Computed values

crystal; space group; theory; hole mass in the heaviest direction [m_e]; hole density of states mass [m_e]; effective density of valence states at 300 K [per cm³]
ZrTiSe4; P2/m; HSE06+SOC; 1.7; 0.36; 5.4e+18